Computed values

Within DFT (r2SCAN), Fe2Ni8Rh [C2/m, No. 12] is found to have a Drude plasma energy ħΩ_p of 4.72 eV, a √⟨v_F²⟩ of 3.25 ×10⁵ m/s, an interconnect figure of merit ρλ of 11.1 ×10⁻¹⁶ Ω m², a minimum plasma frequency of 4.48 eV, a maximum plasma frequency of 5.02 eV and a resistivity × MFP along the best axis of 9.92 ×10⁻¹⁶ Ω m².

Within r2SCAN with HSE06's shift, amorphous Ge21Te62Se17 (remark: a learned potential made the glass) is found to have a RI at 1550 nm of 3.926.

The (100) surface of arsenopyrite-type RhP2 [P21/c] (ending in P over Rh) was studied in DFT (r2SCAN), where its unoccupied surface-state position below the conduction band edge equals 0.39 eV and its tensile surface stress τ averaged over in-plane directions equals 0.9 N/m.

Within r2SCAN+U, SrNiHf2O6 [I4/mmm, No. 139] is found to have a magnetization M of 0.00 Bohr magnetons per atom.

Within DFT (r2SCAN), Ag3In3Ga8 [Immm, No. 71] is found to have an electronic DOS at the Fermi energy of 0.33 per eV per atom.

a tetragonal CaCrO4(101)/rhombohedral InGaZnO4(11-20) stack was studied in r2SCAN+rVV10, where its work per unit area to separate the interface into two free surfaces equals 0.90 J/m², its shortest interfacial contact distance equals 2.07 angstrom and its interfacial dipole shift equals -1.49 eV.

Within DFT (r2SCAN), Y2Cu2GeSi [P-6m2] is found to have a volume-specific absorption cross-section σ_abs/V of a small sphere in H₂O (400–700 nm) of 22 μm²/μm³ and a volume-specific absorption cross-section σ_abs/V of a small sphere in H₂O (700–1350 nm) of 4.1 μm²/μm³.

H at an interstitial site (H(i)) in K8At5Br3 [R-3m, No. 166] was studied in r2SCAN+rVV10 with HSE06 band edges, where its zero-phonon line for electron capture in charge state +1 equals 2.07 eV and its Franck–Condon shift for electron capture at charge +1 equals 1.91 eV.